Calculated properties

non-crystalline aluminum silicon oxynitride (Al<sub>0.76</sub>Si<sub>0.24</sub>O<sub>0.679</sub>N<sub>0.627</sub>) by r²SCAN+rVV10 (remark: a learned potential made the glass) => density ρ 3.080 g/cm3, Young's modulus 197 GPa, average cation coordination number 4.24, average nearest-neighbor bond length 1.823 Å, E<sub>form</sub> -2.19 eV/atom
COSe (R3m, No. 160), lattice fixed to that of COS by rev-vdW-DF2 => lowest zone-centre optic mode frequency (negative when imaginary) 103.0 1/cm
TaIr<sub>3</sub>Al<sub>2</sub> intermetallic (P4/mmm, No. 123) by optPBE-vdW => volume per atom 14.6 Å³/atom
GdYScSbO<sub>7</sub> (Imma, No. 74) by r2SCAN => number of electrons in occupied 3d states per Sc atom 1.2, band center ε_3d − E<sub>VBM</sub> of occupied Sc states -2.50 eV, number of electrons in occupied 5s states per Sb atom 0.7, band center ε_5s − E<sub>VBM</sub> of occupied Sb states -8.08 eV, number of electrons in occupied 5p states per Sb atom 1.0, band center ε_5p − E<sub>VBM</sub> of occupied Sb states -4.84 eV